Calculations on rhombohedral Ca3SiO5 in R3m with r²SCAN yield a cell volume V (hexagonal axes, Z = 9) of 1103 Å³ and a volume per atom of 13.62 Å³.
With PBEsol, we obtain for YNi4Sn6 in I-42m, tetragonal a cell volume V of 417.8 Å³ and a number of atoms in the cell of 22.
Calculations on K2NiO2 in I4/mmm with PBEsol yield a cell volume V of 194.0 Å³ and a number of formula units Z of 2.
With r²SCAN, we obtain for Li3Sc3Pt2Sn3 in Imm2, orthorhombic a cell volume V (22 atoms) of 397.3 Å³.
With PBEsol, we obtain for Nb2VN3 in Immm, orthorhombic a cell volume V of 118.8 Å³ and a number of formula units Z of 2.
With HSE06+D3(BJ), we obtain for C18H12N2Se2 in P-1, triclinic (remark: doubtful: it relaxed to a cell whose proportions differ from the given one's by over 8%) a cell volume V (Z = 1) of 366.2 Å³ and a volume per atom of 10.77 Å³.
With r²SCAN, we obtain for LiAgB2S4 in I-4 a cell volume V of 248.4 Å³ and a number of atoms in the cell of 16.
Calculations on Rb2Bi2Hf3S10 in P42/m, tetragonal with r2SCAN+rVV10 yield a cell volume V (Z = 2) of 1016 Å³.
With PBEsol, we obtain for Li24CuZn7P4 in P3m1, trigonal a cell volume V of 488.5 Å³ and a number of atoms in the cell of 36.
Calculations on HfZr2Ga2 in P4/mbm with PET-OMat-S (machine-learned potential) yield a cell volume V (Z = 2) of 198.9 Å³.
With r²SCAN, we obtain for Li4AsCl in I41/amd a cell volume V (Z = 4) of 436.8 Å³ and a volume per atom of 18.20 Å³.
Calculations on Pt5Te4 in P21/c with LDA yield a cell volume V (18 atoms) of 376.4 Å³.